DFT results

Task: estimate the r²SCAN+rVV10 result for 121Sb Mössbauer spectroscopy of AuRb2SbBr6 (P1).
Answer: chemical isomer shift of antimony with respect to InSb -8.91 mm/s, quadrupolar coupling constant at the Sb nucleus -1.53 mm/s, principal component of the electric field gradient at the antimony site 3.50 ×10²¹ V/m² and η of the EFG at Sb 0.36

Q: What does r²SCAN with HSE06 band edges give for tin on the titanium site (SnTi) in Sn9TiO20 (C2/m) (in the growth limit that most favours this defect) (remark: Its formation energy is below zero at every Fermi level, so either the crystal takes up this defect in bulk, or a competing phase that would limit it isn't listed)?
A: The formation energy at the VBM for charge state 0 is -0.29 eV.